Calculated properties

Formula & Space group & System & Method & Remark & Result \\
\hline
K5Na3Mo4O16 & P1 & Na vacancy, site 1a at 0.34 0.67 0.68 & DFT-HSE06 & - & ε(+1/−1) − E$_v$ 1.53 eV; E$_c$ − ε(+1/−1) 4.35 eV \\
InAsSe$_3$ & Cmc2$_1$ & Se vacancy (V$_{\mathrm{Se}}$), site 4a at 0 0.08 0.34 & DFT-HSE06 & further charges may be stable & ε(+2/0) − E$_v$ 1.00 eV; E$_c$ − ε(+2/0) 0.22 eV; ε(0/−2) − E$_v$ 1.09 eV; E$_c$ − ε(0/−2) 0.13 eV \\
CaAg$_2$SiSe$_4$ & I222 & interstitial H (H$_{\mathrm{i}}$) & DFT-HSE06 & - & ε(0/−1) − E$_v$ 0.02 eV; E$_c$ − ε(0/−1) 0.78 eV \\
Tm$_4$O$_4$(BO$_3$)Cl & P2$_1$/c & interstitial Cl (Cl$_{\mathrm{i}}$) & r2SCAN with HSE06 band edges & 4f levels left out & ε(+1/0) − E$_v$ 1.68 eV; E$_c$ − ε(+1/0) 4.86 eV \\
aluminium nitride & - & interstitial As (As$_{\mathrm{i}}$) & DD-RSH-CAM & - & ε(0/−1) − E$_v$ 4.00 eV; E$_c$ − ε(0/−1) 2.47 eV; ε(−1/−3) − E$_v$ 6.35 eV; E$_c$ − ε(−1/−3) 0.12 eV \\
ZrO2 & Pca21 & interstitial O & DD-RSH-CAM & - & ε(0/−2) − E$_v$ 2.97 eV; E$_c$ − ε(0/−2) 3.48 eV \\
ordered Sc$_{0.5}$Al$_{0.5}$N & Pmc2$_1$ & Al-on-N antisite (Al$_{\mathrm{N}}$), site 2a at 0 0.18 0.56 & r2SCAN with HSE06 band edges & further charges may be stable & ε(0/−1) − E$_v$ 3.18 eV; E$_c$ − ε(0/−1) 1.05 eV; ε(−1/−2) − E$_v$ 3.59 eV; E$_c$ − ε(−1/−2) 0.64 eV \\
ordered Hf$_{0.5}$Zr$_{0.5}$O$_2$ & P$\bar{1}$ & interstitial Hf (Hf$_{\mathrm{i}}$) & DD-RSH-CAM & further charges may be stable & ε(+4/+3) − E$_v$ 3.81 eV; E$_c$ − ε(+4/+3) 2.70 eV; ε(+3/+2) − E$_v$ 4.48 eV; E$_c$ − ε(+3/+2) 2.03 eV; ε(+2/+1) − E$_v$ 4.73 eV; E$_c$ − ε(+2/+1) 1.78 eV \\
Cs$_4$Mg$_3$H$_{10}$ & Cmce & Mg-site Cu (Cu$_{\mathrm{Mg}}$), site 4a at 0 0 0 & DD-RSH-CAM & further charges may be stable & ε(+3/+2) − E$_v$ 0.65 eV; E$_c$ − ε(+3/+2) 5.00 eV; ε(+2/+1) − E$_v$ 2.10 eV; E$_c$ − ε(+2/+1) 3.55 eV; ε(+1/0) − E$_v$ 2.71 eV; E$_c$ − ε(+1/0) 2.93 eV \\
amorphous La2O3 & - & Mn on La's site, mean over sites & DFT-HSE06 & this method failed its lab check; a learned potential made the glass & ε(+2/+1) − E$_v$ 0.82 eV; E$_c$ − ε(+2/+1) 3.93 eV; ε(+1/0) − E$_v$ 1.42 eV; E$_c$ − ε(+1/0) 3.34 eV; ε(0/−1) − E$_v$ 2.63 eV; E$_c$ − ε(0/−1) 2.13 eV \\
calcite-type indium(III) borate & - & interstitial H (H$_{\mathrm{i}}$) & DFT-HSE06 & - & ε(+1/−1) − E$_v$ 4.10 eV; E$_c$ − ε(+1/−1) 0.60 eV \\
a-LaAlO$_3$ & - & holes trapped by the film itself, mean over sites & DFT-r2SCAN & the same calculation in HSE06 failed its lab check; a learned potential made the glass & ε(+2/+1) − E$_v$ 0.56 eV; ε(+1/0) − E$_v$ 0.20 eV; ε(+2/0) − E$_v$ 0.38 eV \\
RbBe$_2$P$_3$O$_{10}$ & C2/c & Rb-site Ba (Ba$_{\mathrm{Rb}}$) & DFT-HSE06 & - & ε(+1/−1) − E$_v$ 5.56 eV; E$_c$ − ε(+1/−1) 2.04 eV \\
zinc-blende Ge$_{0.5}$Si$_{0.5}$ & - & Si-site Zn (Zn$_{\mathrm{Si}}$) & r2SCAN with HSE06 band edges & further charges may be stable & ε(0/−1) − E$_v$ 0.23 eV; E$_c$ − ε(0/−1) 0.87 eV; ε(−1/−2) − E$_v$ 0.48 eV; E$_c$ − ε(−1/−2) 0.62 eV \\
ZnGaAlO$_4$ & Imma & Al-site Si (Si$_{\mathrm{Al}}$) & r2SCAN with HSE06 band edges & - & ε(+1/0) − E$_v$ 5.05 eV; E$_c$ − ε(+1/0) 0.05 eV \\
chalcopyrite In$_{0.5}$Ga$_{0.5}$P & - & In-site Mg (Mg$_{\mathrm{In}}$) & DD-RSH-CAM & - & ε(0/−1) − E$_v$ 0.04 eV; E$_c$ − ε(0/−1) 1.99 eV \\
wolframite-type scandium orthotantalate & - & Ta-site Ti (Ti$_{\mathrm{Ta}}$) & DFT-HSE06 & - & ε(+3/+1) − E$_v$ 0.80 eV; E$_c$ − ε(+3/+1) 5.02 eV; ε(+1/−1) − E$_v$ 1.19 eV; E$_c$ − ε(+1/−1) 4.63 eV; ε(−1/−2) − E$_v$ 4.89 eV; E$_c$ − ε(−1/−2) 0.94 eV \\
calcium metaphosphate & Cc & O-site C (C$_{\mathrm{O}}$), site 4a at 0.11 0.1 0.54 & r2SCAN with HSE06 band edges & - & ε(−1/−2) − E$_v$ 5.12 eV; E$_c$ − ε(−1/−2) 2.57 eV \\
germanium & - & N substitutional (N$_{\mathrm{Ge}}$) & DFT-HSE06 & - & ε(+1/0) − E$_v$ 0.31 eV; E$_c$ − ε(+1/0) 0.44 eV; ε(0/−1) − E$_v$ 0.38 eV; E$_c$ − ε(0/−1) 0.37 eV \\
ordered CdTe$_{0.25}$Se$_{0.75}$ & P$\bar{4}$3m & Se-site F (F$_{\mathrm{Se}}$) & r2SCAN+rVV10 with HSE06 band edges & - & ε(+1/−1) − E$_v$ 1.28 eV; E$_c$ − ε(+1/−1) 0.12 eV \\
C$_6$H$_4$CsNO$_3$ & P2$_1$/c & C vacancy (V$_{\mathrm{C}}$), site 4e at 0.49 0.0 0.66 & DFT-HSE06 & - & ε(+1/0) − E$_v$ 0.99 eV; E$_c$ − ε(+1/0) 2.79 eV \\
YSc$_2$In$_3$Se$_6$ & C2/m & Y-site Mg (Mg$_{\mathrm{Y}}$) & r2SCAN+rVV10 with HSE06 band edges & - & ε(0/−1) − E$_v$ 0.00 eV; E$_c$ − ε(0/−1) 0.73 eV \\
SrTiN$_2$ & P4/nmm & Ti-site Al (Al$_{\mathrm{Ti}}$) & DFT-HSE06 & further charges may be stable & ε(0/−1) − E$_v$ 0.51 eV; E$_c$ − ε(0/−1) 1.45 eV \\
Ba$_2$ZnBi$_2$ & Ibam & Zn-on-Bi antisite (Zn$_{\mathrm{Bi}}$) & DD-RSH-CAM & - & ε(+1/0) − E$_v$ 0.38 eV; E$_c$ − ε(+1/0) 0.20 eV; ε(0/−1) − E$_v$ 0.49 eV; E$_c$ − ε(0/−1) 0.08 eV \\